DFT-r2SCAN run on OsCoRe3 [Pmma] finished: magnetic moment = 0.0 μB per atom